AlGa2Sc2 (Fdd2) was studied in r2SCAN, where its ΔE_hull equals 57 meV atom⁻¹, its cohesion energy equals 4.07 eV/atom, its electronic density of states at the Fermi level N(E_F) equals 0.67 per eV per atom, its unenhanced Sommerfeld coefficient γ equals 7.95 mJ/(mol K²) and its crystallographic density D_x equals 4.58 g/cm³.